trigonal thallium magnesium gallium chloride TlMgGaCl$_6$ [P312] by vdW-DF2 → frequency of the lowest Γ-point optical mode (negative values denote imaginary frequencies) 41.94 cm-1
LaS/α-Ga$_2$O$_3$ (0001) interface by r²SCAN → interface energy -2.54 J/m²
cubic Dy-Ni-Cd compound DyNi₄Cd [F4̄3m, cubic] by r²SCAN → CIE L* 82, CIELAB a* 0.00, CIELAB b* (+ yellow, − blue) 14, metric chroma C*$_{ab}$ 14
orthorhombic intermetallic CrRh$_2$ [Cmcm] by r²SCAN → frequency of the lowest Γ-point optical mode (negative values denote imaginary frequencies) 111.3 cm-1